{"compound": "Cu3TaSe4", "space_group": "No. 215", "method": "PBEsol", "unit cell volume [Å³]": 175.8, "number of formula units Z": 1, "volume per atom [Å³]": 21.98}
{"compound": "BiSb3SeTe5", "space_group": "No. 8", "method": "PET-OMAD-S (machine-learned potential)", "cell volume (Z = 2) [Å³]": 619.1}
{"compound": "Y2GeCl2", "space_group": "No. 12", "method": "LDA", "cell volume [Å³]": 241.2, "number of formula units Z": 2}
{"compound": "TlMoCl6", "space_group": "No. 166", "method": "r2SCAN+U+rVV10", "conventional cell volume (hexagonal axes, Z = 3) [Å³]": 630.0}
{"compound": "Cs4HfSe4", "space_group": "No. 114", "method": "PBE", "unit cell volume [Å³]": 809.5, "number of formula units Z": 2}
{"compound": "Ga2Al4Sb3As3", "space_group": "No. 5", "method": "r2SCAN+rVV10", "cell volume V (Z = 4) [Å³]": 1230}
{"compound": "NbCF", "space_group": "No. 123", "method": "r2SCAN", "unit cell volume [Å³]": 38.31, "number of formula units Z": 1, "volume per atom [Å³]": 12.77}
{"compound": "ZnCdRh4O8", "space_group": "No. 216", "method": "MACE-MPA-0 (machine-learned potential)", "unit cell volume [Å³]": 678.4, "number of formula units Z": 4}
{"compound": "Ta2Ni", "space_group": "No. 69", "method": "r2SCAN", "unit cell volume [Å³]": 184.8, "number of formula units Z": 4, "volume per atom [Å³]": 15.40}
{"compound": "Ca2Ag3Ga3", "space_group": "Pm", "method": "PET-OMat-S (machine-learned potential)", "unit cell volume (Z = 1) [Å³]": 172.3, "volume per atom [Å³]": 21.54}
{"compound": "La4Ni3Sn8", "space_group": "No. 25", "method": "PBE", "conventional cell volume (Z = 1) [Å³]": 376.1, "volume per atom [Å³]": 25.07}
{"compound": "Cs3HgCl5", "space_group": "No. 17", "method": "r2SCAN+rVV10", "unit cell volume (Z = 2) [Å³]": 589.1}